Simulation summary

Hg2K2AsSb (space group P3m1, trigonal) | DFT (r2SCAN) | cell volume V: 193.8 Å³ | number of atoms in the cell: 6
MgAs4Se8 (space group C2/m, monoclinic) | r²SCAN+D3(BJ) | cell volume V (26 atoms): 637.5 Å³
SnZrSr2O6 (space group P4/mmm, tetragonal) | MACE-MPA-0 (machine-learned potential) | cell volume (Z = 1): 143.1 Å³ | volume per atom: 14.31 Å³
Ni5Ba6O15 (space group R32, rhombohedral) | DFT (PBEsol) | unit-cell volume (hexagonal axes): 1058 Å³ | number of atoms in the cell: 78
PtCr2WC (space group P4/mmm, tetragonal) | SevenNet-l3i5 (machine-learned potential) | unit cell volume: 62.83 Å³ | number of atoms in the cell: 5
BaMn2VO4(AsO4) (space group Ibca) | r²SCAN+U | unit cell volume (Z = 8): 1375 Å³ | volume per atom: 13.22 Å³
Ag2AsS3 (space group Imm2, orthorhombic) | PET-OMat-S (machine-learned potential) | cell volume: 278.0 Å³ | number of atoms in the cell: 12 | volume per atom: 23.17 Å³
Mg8SiGe3 (space group Pm-3m, cubic) | DFT (r2SCAN) | unit cell volume: 255.8 Å³ | number of atoms in the cell: 12 | volume per atom: 21.31 Å³